First-principles data

| formula | symmetry | case | method | remark | result |
|---|---|---|---|---|---|
| YAgSe2 | P212121 | interstitial Y | r2SCAN with HSE06 band edges | further charges may be stable; From another starting structure this defect rearranged the whole cell, so a lower form exists, its energies are upper limits, and its levels may be wrong | transition level above valence band (+3/+2) 1.40 eV; transition level below conduction band (+3/+2) 0.66 eV; transition level above valence band (+2/+1) 1.76 eV; transition level below conduction band (+2/+1) 0.29 eV; transition level above valence band (+1/0) 1.82 eV; transition level below conduction band (+1/0) 0.23 eV |
| Sr6SnO8 | Fm-3m, no. 225 | tin on the strontium site (SnSr) | DD-RSH-CAM | further charges may be stable | transition level above valence band (+2/0) 3.66 eV; transition level below conduction band (+2/0) 2.03 eV |